Calculated properties

CuGaO2 (dopant: Mg, doping density: 10^19.6/cm³, growth: 350 °C at anion share 1 and Cu share 1) by r²SCAN -> log₁₀ of the free-hole density nh in cm⁻³ 18.13, acceptor level above the valence band maximum 0.452 eV, supersaturation of the dopant -0.393 eV
LuOCl [R-3m] by r²SCAN+D4 (remark: without LO-TO splitting) -> ω_max(Γ) 507 cm-1
YNiGa [Pnma] by DFT-r2SCAN -> B0 99 GPa
Hf3Ni3SbAs3 [R3c] by DFT-r2SCAN -> D_calc 10.64 g/cc, cohesive energy 5.19 eV atom⁻¹